First-principles data

monoclinic GeNbTe6 [C2/m] / r²SCAN+rVV10 / energy above the ground-state hull 25 meV per atom / cohesive energy per atom 3.46 eV atom⁻¹ / DOS at the Fermi level 0.43 per eV per atom / band value of the electronic specific heat coefficient 8.08 mJ/(mol K²) / crystal density 6.61 g/cm³ / ΔEf with SOC -0.228 eV atom⁻¹
tetragonal SnInPt2Ba [P4/nmm] / r2SCAN / energy above the ground-state hull 29 meV per atom / cohesive energy per atom 4.63 eV atom⁻¹ / DOS at the Fermi level 0.42 per eV per atom / band value of the electronic specific heat coefficient 4.90 mJ/(mol K²) / crystal density 10.35 g/cm³ / ΔEf with SOC -0.782 eV atom⁻¹
rhombohedral Ni9ScMg2 [R-3m], -1% (0001) biaxial strain / PBEsol+DMFT / electronic specific-heat coefficient γ 60.44 mJ/(mol K²)
trigonal SnZn6Ca2 [P-3m1] / r2SCAN / energy above the ground-state hull 86 meV per atom / cohesive energy per atom 2.09 eV atom⁻¹ / DOS at the Fermi level 0.32 per eV per atom / band value of the electronic specific heat coefficient 6.84 mJ/(mol K²) / crystal density 5.62 g/cm³ / ΔEf with SOC -0.286 eV atom⁻¹
orthorhombic Al2PtRu2Ti [Cmmm] / PBEsol+DMFT / electronic specific-heat coefficient γ 1.794 mJ/(mol K²)
monoclinic Ni2Co3V [C2/m] / PBEsol+DMFT / electronic specific-heat coefficient γ 47.238 mJ/(mol K²)
tetragonal Au3Pt [P4/mmm] / PET-OMAD-S (machine-learned potential) / lowest zone-centre optic mode frequency (negative when imaginary) 59.42 cm⁻¹ / mean linear expansion coefficient α at 300 K 13.93 ppm/K / thermodynamic Grüneisen parameter γth at 300 K 3.132 / isobaric heat capacity at 300 K 101.52 J/(mol K) / S_298.15 181.24 J/(mol K)
orthorhombic ordered Ba0.5Sr0.5PtNi [Imm2] / PBEsol+DMFT / electronic specific-heat coefficient γ 8.301 mJ/(mol K²)
monoclinic ZnCu2SiTe2Se2 [C2] / r2SCAN / 50 K vibrational entropy 41.6 J/(mol K) / 100 K vibrational entropy 113.6 J/(mol K) / 200 K vibrational entropy 222.4 J/(mol K) / 298 K vibrational entropy 294.4 J/(mol K) / 600 K vibrational entropy 429.6 J/(mol K) / 1000 K vibrational entropy 530.4 J/(mol K)
tetragonal GaRhRuTa [I-4m2] / r2SCAN / energy above the ground-state hull 55 meV per atom / cohesive energy per atom 6.26 eV atom⁻¹ / DOS at the Fermi level 0.26 per eV per atom / band value of the electronic specific heat coefficient 2.44 mJ/(mol K²) / crystal density 12.86 g/cm³ / ΔEf with SOC -0.633 eV atom⁻¹
ZrTiN [Pmmn] / r2SCAN / isochoric molar heat capacity at 50 K 9.0 J/(mol K) / isochoric molar heat capacity at 100 K 27.0 J/(mol K) / isochoric molar heat capacity at 200 K 49.5 J/(mol K) / isochoric molar heat capacity at 298 K 60.3 J/(mol K) / isochoric molar heat capacity at 600 K 70.5 J/(mol K) / isochoric molar heat capacity at 1000 K 73.2 J/(mol K)
rhombohedral Y8NSe3S3 [R-3m] / r2SCAN / energy above the ground-state hull 49 meV per atom / cohesive energy per atom 5.55 eV atom⁻¹ / DOS at the Fermi level 0.31 per eV per atom / band value of the electronic specific heat coefficient 10.8 mJ/(mol K²) / crystal density 5.10 g/cm³